With r2SCAN meta-GGA, we obtain for Sr2OsO5(OH) in P1 a sizes of spin moments (with spin-orbit coupling, Os) of 0.34 μB.
With HSE06 hybrid DFT, we obtain for interstitial N in Li3AlN2 in Ia-3 a transition level above valence band (+2/+1) of 0.41 eV, a transition level below conduction band (+2/+1) of 3.74 eV, a transition level above valence band (+1/0) of 1.46 eV, a transition level below conduction band (+1/0) of 2.69 eV, a transition level above valence band (0/-1) of 2.69 eV and a transition level below conduction band (0/-1) of 1.45 eV.